First-principles data

MACE-MPA-0+D3(BJ) (machine-learned potential) predicts that CuCd$_{2}$AlTe$_{4}$ (No. 121) has a lowest optical phonon at the zone centre (negative if imaginary) of 37.89 cm⁻¹.